Within PET-OMAD-S (machine-learned potential), half-Heusler HfPdSn in F-43m is found to have a lowest ω_opt(Γ) (< 0 if imaginary) of 149.3 1/cm, a mean linear expansion coefficient α at 300 K of 7.769 ppm/°C, a Gruneisen gamma at 300 K of 1.579, an isobaric heat capacity Cp at T = 300 K of 72.75 J/(mol K) and a standard entropy at 298.15 K of 112.86 J/(mol K).

hexagonal ZnTe in P63mc (P = 4.5 GPa) was studied in DFT (PBEsol), where its lowest ω_opt(Γ) (< 0 if imaginary) equals 29.51 1/cm, its linear thermal expansivity along c at 300 K equals 3.640 ppm/°C, its Gruneisen gamma at 300 K equals 0.495, its isobaric heat capacity Cp at T = 300 K equals 47.70 J/(mol K) and its standard entropy at 298.15 K equals 79.82 J/(mol K). In experiments on ZnTe (F-43m) at ambient pressure, the linear thermal expansion coefficient is 8.2 10⁻⁶/K (300 K) and the standard entropy is 82.12 J/(mol K) (298 K, from fit to measured heat capacities, calorimetry). In experiments on ZnTe (sphalerite, F-43m) at ambient pressure, the heat capacity is 51 J/(mol K) (298 K). In experiments on ZnTe (zincblende, F-43m) at ambient pressure, the Grüneisen parameter is 0.07 (low-temperature limit, from thermal expansion).

Within DFT (PBEsol), delafossite CuGaO2 in R-3m is found to have a lowest ω_opt(Γ) (< 0 if imaginary) of 130.6 1/cm, a mean linear expansion coefficient α at 300 K of 6.898 ppm/°C, a linear thermal expansion coefficient perpendicular to the c axis at 300 K of 9.273 ppm/°C, a linear thermal expansivity along c at 300 K of 2.148 ppm/°C, a Gruneisen gamma at 300 K of 1.107 and an isobaric heat capacity Cp at T = 300 K of 78.16 J/(mol K).

Within DFT (PBEsol), InBSb2 in P-4m2 is found to have a lowest ω_opt(Γ) (< 0 if imaginary) of 34.58 1/cm, a mean linear expansion coefficient α at 300 K of 5.308 ppm/°C, a Gruneisen gamma at 300 K of 0.672, an isobaric heat capacity Cp at T = 300 K of 90.44 J/(mol K) and a standard entropy at 298.15 K of 138.96 J/(mol K).

In2AlSb3 in Imm2 was studied in PET-OMAD-S (machine-learned potential), where its lowest ω_opt(Γ) (< 0 if imaginary) equals 44.65 1/cm, its mean linear expansion coefficient α at 300 K equals 6.206 ppm/°C, its Gruneisen gamma at 300 K equals 0.693, its isobaric heat capacity Cp at T = 300 K equals 143.04 J/(mol K) and its standard entropy at 298.15 K equals 243.78 J/(mol K).

NbP in P-6m2 was studied in DFT (PBEsol), where its lowest ω_opt(Γ) (< 0 if imaginary) equals 344.3 1/cm, its mean linear expansion coefficient α at 300 K equals 5.213 ppm/°C, its Gruneisen gamma at 300 K equals 1.322, its isobaric heat capacity Cp at T = 300 K equals 43.34 J/(mol K) and its standard entropy at 298.15 K equals 42.88 J/(mol K).

Within PET-OMAD-S (machine-learned potential), Co2ZrSi2 in I4/mmm (at 20 GPa) is found to have a lowest ω_opt(Γ) (< 0 if imaginary) of 208.7 1/cm, a mean linear expansion coefficient α at 300 K of 5.489 ppm/°C, a Gruneisen gamma at 300 K of 1.584, an isobaric heat capacity Cp at T = 300 K of 101.80 J/(mol K) and a standard entropy at 298.15 K of 98.65 J/(mol K).

A15 Zr3Au was studied in DFT (PBEsol), where its lowest ω_opt(Γ) (< 0 if imaginary) equals 88.88 1/cm, its mean linear expansion coefficient α at 300 K equals 8.743 ppm/°C, its Gruneisen gamma at 300 K equals 1.672, its isobaric heat capacity Cp at T = 300 K equals 100.28 J/(mol K) and its standard entropy at 298.15 K equals 156.68 J/(mol K).

Within DFT (PBEsol), B3N2As in I-4m2 is found to have a lowest ω_opt(Γ) (< 0 if imaginary) of 256.7 1/cm, a mean linear expansion coefficient α at 300 K of 3.360 ppm/°C, a linear thermal expansion coefficient perpendicular to the c axis at 300 K of 3.363 ppm/°C, a linear thermal expansivity along c at 300 K of 3.352 ppm/°C, a Gruneisen gamma at 300 K of 0.982 and an isobaric heat capacity Cp at T = 300 K of 77.22 J/(mol K).

AlB2-type ScB2 in P6/mmm was studied in DFT (PBEsol), where its lowest ω_opt(Γ) (< 0 if imaginary) equals 427.6 1/cm, its mean linear expansion coefficient α at 300 K equals 5.654 ppm/°C, its linear thermal expansion coefficient perpendicular to the c axis at 300 K equals 4.321 ppm/°C, its linear thermal expansivity along c at 300 K equals 8.320 ppm/°C, its Gruneisen gamma at 300 K equals 1.240 and its isobaric heat capacity Cp at T = 300 K equals 48.87 J/(mol K). Measurements on ScB2 (P6/mmm) find a linear thermal expansion coefficient of 7.1 10⁻⁶/K (293 to 873 K, average over directions) and a linear thermal expansion coefficient of 4.9 10⁻⁶/K (along c, 303 to 1373 K).

rutile IrO2 (P = 12 GPa) was studied in DFT (PBEsol), where its lowest ω_opt(Γ) (< 0 if imaginary) equals 142.8 1/cm, its mean linear expansion coefficient α at 300 K equals 1.636 ppm/°C, its Gruneisen gamma at 300 K equals 0.619, its isobaric heat capacity Cp at T = 300 K equals 50.94 J/(mol K) and its standard entropy at 298.15 K equals 48.09 J/(mol K). In the lab, IrO2 (P42/mnm) at ambient pressure shows a linear thermal expansion coefficient of 3.8 10⁻⁶/K (in the basal plane, 300 K) and a heat capacity of 57.3 J/(mol K) (298 K). In the lab, IrO2 (tetragonal, P42/mnm) at ambient pressure shows a standard entropy of 51 J/(mol K) (298 K).

Within PET-OMAD-S (machine-learned potential), VPd2 in Immm is found to have a lowest ω_opt(Γ) (< 0 if imaginary) of 138.3 1/cm, a mean linear expansion coefficient α at 300 K of 9.584 ppm/°C, a Gruneisen gamma at 300 K of 2.168, an isobaric heat capacity Cp at T = 300 K of 71.58 J/(mol K) and a standard entropy at 298.15 K of 93.60 J/(mol K).

C15 CaAl2 was studied in DFT (PBEsol), where its lowest ω_opt(Γ) (< 0 if imaginary) equals 183.7 1/cm, its mean linear expansion coefficient α at 300 K equals 15.96 ppm/°C, its Gruneisen gamma at 300 K equals 1.526, its isobaric heat capacity Cp at T = 300 K equals 71.79 J/(mol K) and its standard entropy at 298.15 K equals 85.50 J/(mol K). When it is measured, the standard entropy is 85.4 J/(mol K) (298 K).

Within DFT (PBEsol), monoclinic LaNbO4 is found to have a lowest ω_opt(Γ) (< 0 if imaginary) of 112.3 1/cm, a mean linear expansion coefficient α at 300 K of 10.85 ppm/°C, a Gruneisen gamma at 300 K of 1.710, an isobaric heat capacity Cp at T = 300 K of 119.04 J/(mol K) and a standard entropy at 298.15 K of 124.26 J/(mol K). When it is measured, the linear thermal expansion coefficient is 15.3 10⁻⁶/K (fergusonite, 298 to 773 K, undoped, on cooling in moist Ar, dilatometry).

LiPt in P-6m2 was studied in PET-OMAD-S (machine-learned potential), where its lowest ω_opt(Γ) (< 0 if imaginary) equals 223.2 1/cm, its mean linear expansion coefficient α at 300 K equals 8.168 ppm/°C, its linear thermal expansion coefficient perpendicular to the c axis at 300 K equals 7.688 ppm/°C, its linear thermal expansivity along c at 300 K equals 9.127 ppm/°C, its Gruneisen gamma at 300 K equals 1.099 and its isobaric heat capacity Cp at T = 300 K equals 43.82 J/(mol K).

Within DFT (PBEsol), defect chalcopyrite CdIn2Se4 is found to have a lowest ω_opt(Γ) (< 0 if imaginary) of 57.02 1/cm, a mean linear expansion coefficient α at 300 K of 9.322 ppm/°C, a Gruneisen gamma at 300 K of 0.579, an isobaric heat capacity Cp at T = 300 K of 168.70 J/(mol K) and a standard entropy at 298.15 K of 291.90 J/(mol K).

antiperovskite Ti3InC in Pm-3m was studied in PET-OMAD-S (machine-learned potential), where its lowest ω_opt(Γ) (< 0 if imaginary) equals 163.4 1/cm, its mean linear expansion coefficient α at 300 K equals 7.508 ppm/°C, its Gruneisen gamma at 300 K equals 1.405, its isobaric heat capacity Cp at T = 300 K equals 105.90 J/(mol K) and its standard entropy at 298.15 K equals 121.55 J/(mol K).

Within PET-OMAD-S (machine-learned potential), NaInO2 in R-3m is found to have a lowest ω_opt(Γ) (< 0 if imaginary) of 143.0 1/cm, a mean linear expansion coefficient α at 300 K of 14.13 ppm/°C, a linear thermal expansion coefficient perpendicular to the c axis at 300 K of 14.66 ppm/°C, a linear thermal expansivity along c at 300 K of 13.07 ppm/°C, a Gruneisen gamma at 300 K of 1.352 and an isobaric heat capacity Cp at T = 300 K of 85.72 J/(mol K).

Within DFT (PBEsol), half-Heusler MgCuSn is found to have a lowest ω_opt(Γ) (< 0 if imaginary) of 163.1 1/cm, a mean linear expansion coefficient α at 300 K of 15.50 ppm/°C, a Gruneisen gamma at 300 K of 1.647, an isobaric heat capacity Cp at T = 300 K of 73.20 J/(mol K) and a standard entropy at 298.15 K of 103.62 J/(mol K).

LiMgPtSn in F-43m was studied in DFT (PBEsol), where its lowest ω_opt(Γ) (< 0 if imaginary) equals 120.5 1/cm, its mean linear expansion coefficient α at 300 K equals 15.45 ppm/°C, its Gruneisen gamma at 300 K equals 1.955, its isobaric heat capacity Cp at T = 300 K equals 94.60 J/(mol K) and its standard entropy at 298.15 K equals 131.64 J/(mol K).

LiPdAl2 in Fm-3m was studied in PET-OMAD-S (machine-learned potential), where its lowest ω_opt(Γ) (< 0 if imaginary) equals 192.2 1/cm, its mean linear expansion coefficient α at 300 K equals 14.85 ppm/°C, its Gruneisen gamma at 300 K equals 1.754, its isobaric heat capacity Cp at T = 300 K equals 88.92 J/(mol K) and its standard entropy at 298.15 K equals 100.08 J/(mol K).

Within DFT (PBEsol), BeCdSeTe in Pmm2 is found to have a lowest ω_opt(Γ) (< 0 if imaginary) of 64.44 1/cm, a mean linear expansion coefficient α at 300 K of 7.339 ppm/°C, a Gruneisen gamma at 300 K of 0.809, an isobaric heat capacity Cp at T = 300 K of 91.12 J/(mol K) and a standard entropy at 298.15 K of 140.44 J/(mol K).

Within DFT (PBEsol), NbTiMo2 in Fm-3m is found to have a lowest ω_opt(Γ) (< 0 if imaginary) of 181.2 1/cm, a mean linear expansion coefficient α at 300 K of 6.887 ppm/°C, a Gruneisen gamma at 300 K of 1.711, an isobaric heat capacity Cp at T = 300 K of 97.00 J/(mol K) and a standard entropy at 298.15 K of 122.08 J/(mol K).

Within PET-OMAD-S (machine-learned potential), Ga2AlAs3 in I-4m2 is found to have a lowest ω_opt(Γ) (< 0 if imaginary) of 69.70 1/cm, a mean linear expansion coefficient α at 300 K of 5.460 ppm/°C, a Gruneisen gamma at 300 K of 0.634, an isobaric heat capacity Cp at T = 300 K of 138.18 J/(mol K) and a standard entropy at 298.15 K of 192.06 J/(mol K).